Cu2CdGeTe2Se2 [#5] | r2SCAN+rVV10 | normalized first moment of the occupied Se 4p projected density of states about the VBM -3.82 eV
CuGa2AsTe2 [I-4m2] | r2SCAN+rVV10 | normalized first moment of the occupied Te 5p projected density of states about the VBM -3.46 eV
Tl2HgZnCl6 [#12] | r2SCAN+rVV10 | normalized first moment of the occupied Zn 3d projected density of states about the VBM -5.46 eV | n(Cl 3p) per atom summed over filled states 5.6 | normalized first moment of the occupied Cl 3p projected density of states about the VBM -1.83 eV
AuGaCr4S8 [#216] | r2SCAN | normalized first moment of the occupied Cr 3d projected density of states about the VBM -2.26 eV | n(S 3p) per atom summed over filled states 4.7 | normalized first moment of the occupied S 3p projected density of states about the VBM -3.39 eV